Computed values

BaAg₂AlS₄ (space group I4̄2m, #121) / PET-MAD-S 1.6 (machine-learned potential) / unit cell volume (16 atoms): 366.7 Å³ / volume per atom: 22.92 Å³